rev-vdW-DF2 gives an atomically thin sheet of In2GaSe4 (two layers, turned 180°, Se over Se) a density of states within about 0.2 eV of the Fermi energy of 0.438 states/eV per atom.
DFT-r2SCAN predicts that RbSrAu2Sb2 (space group #187) has a phonon-limited resistivity at 300 K along the most conductive direction (r2SCAN) of 20.11 micro-ohm cm, a r2SCAN electrical resistivity anisotropy ratio (max/min) of 32.68, a phonon-limited resistivity at 77 K from the Ziman formula (r2SCAN) of 6.46 micro-ohm cm, a phonon-limited (1/ρ)(dρ/dT) at T = 300 K from r2SCAN of 0.34 % per K, a Drude mean free time of electrons at 300 K from the r2SCAN functional of 13.3 fs and an unscreened plasma frequency ωp from the r²SCAN functional of 3.52 eV.
DFT-r2SCAN gives Fe2Ge (space group Cmcm) a mean atomic volume of 13 A^3/atom.
DFT (LDA) gives TiMo2 (space group #164) a bulk modulus B0 of 229 GPa.